Computed values

the rubidium thallium cobalt fluoride Rb2TlCo2F7 [Imm2, No. 44] was studied in r2SCAN+U, where its average QTAIM charge of Rb equals 0.90 e, its average QTAIM charge of Tl equals 0.89 e, its average QTAIM charge of Co equals 1.54 e and its average QTAIM charge of F equals -0.82 e.
Within r2SCAN, intermetallic LaZr2Zn9 [R-3m, No. 166] is found to have an average QTAIM charge of La of 1.34 e, an average QTAIM charge of Zr of 1.20 e and an average QTAIM charge of Zn of -0.42 e.
Mn6Ge2N [P-4m2, No. 115] was studied in r2SCAN, where its average QTAIM charge of Mn equals 0.60 e, its average QTAIM charge of Ge equals -0.96 e and its average QTAIM charge of N equals -1.69 e.
AgSb3S6 [P2_1/m, No. 11] was studied in r2SCAN, where its average QTAIM charge of Ag equals 0.54 e, its average QTAIM charge of Sb equals 1.36 e and its average QTAIM charge of S equals -0.77 e.
La3LiGeS7 [P6_3, No. 173] was studied in r2SCAN, where its average QTAIM charge of Li equals 0.89 e, its average QTAIM charge of La equals 1.96 e, its average QTAIM charge of Ge equals 1.44 e and its average QTAIM charge of S equals -1.17 e.
Within r2SCAN, the hafnium tantalum tin carbide HfTaSnC [P-3m1, No. 164] is found to have an average QTAIM charge of Hf of 1.63 e, an average QTAIM charge of Ta of 1.36 e, an average QTAIM charge of Sn of -0.84 e and an average QTAIM charge of C of -2.15 e.
Within r2SCAN+rVV10, CdC2O2N2H6I2 [P-1, No. 2] is found to have an average QTAIM charge of Cd of 1.08 e, an average QTAIM charge of C of 1.53 e, an average QTAIM charge of O of -1.26 e, an average QTAIM charge of N of -1.34 e, an average QTAIM charge of H of 0.36 e and an average QTAIM charge of I of -0.54 e.
Within r2SCAN, intermetallic Sc3Pd4 [R-3, No. 148] is found to have an average QTAIM charge of Sc of 1.63 e and an average QTAIM charge of Pd of -1.22 e.
Y2Pt3Cu [P63/mmc] was studied in r2SCAN, where its average QTAIM charge of Y equals 1.71 e, its average QTAIM charge of Pt equals -1.13 e and its average QTAIM charge of Cu equals -0.02 e.
intermetallic CaPtInSn [Cmc2_1, No. 36] was studied in r2SCAN, where its average QTAIM charge of Ca equals 1.39 e, its average QTAIM charge of Pt equals -1.56 e, its average QTAIM charge of In equals 0.17 e and its average QTAIM charge of Sn equals 0.00 e.
Sr4Ag3Zn [Pmm2] was studied in r2SCAN, where its average QTAIM charge of Sr equals 1.27 e, its average QTAIM charge of Ag equals -1.32 e and its average QTAIM charge of Zn equals -1.09 e.
Within r2SCAN+rVV10, Cd2TeSe [R3m, No. 160] is found to have an average QTAIM charge of Cd of 0.71 e, an average QTAIM charge of Te of -0.61 e and an average QTAIM charge of Se of -0.81 e.
KCaRhH6 [F-43m] was studied in r2SCAN, where its average QTAIM charge of K equals 0.77 e, its average QTAIM charge of Ca equals 1.59 e, its average QTAIM charge of Rh equals 0.06 e and its average QTAIM charge of H equals -0.40 e.
intermetallic Zr6IrPd5 [Immm, No. 71] was studied in r2SCAN, where its average QTAIM charge of Zr equals 1.55 e, its average QTAIM charge of Ir equals -2.26 e and its average QTAIM charge of Pd equals -1.40 e.
La2AgSn [Fm-3m] was studied in r2SCAN, where its average QTAIM charge of La equals 1.27 e, its average QTAIM charge of Ag equals -0.95 e and its average QTAIM charge of Sn equals -1.59 e.
Within r2SCAN, intermetallic TiRhPtIn [I-4m2, No. 119] is found to have an average QTAIM charge of Ti of 1.51 e, an average QTAIM charge of Rh of -0.78 e, an average QTAIM charge of Pt of -1.27 e and an average QTAIM charge of In of 0.54 e.